Simulation summary

Formula	Symmetry	Functional	Remark	Formation enthalpy [eV per atom]
BeFe4Mg3O48P16	P2	r2SCAN+U	-	-2.46
TiPtSO3	Cm	DFT-PBEsol	-	-1.42
Fe3Ni2	P4/mmm	rev-vdW-DF2	doubtful: it includes the strain energy of another functional's geometry	-0.01
La2AgZn4Si3	P-4m2	DFT-r2SCAN	-	-0.46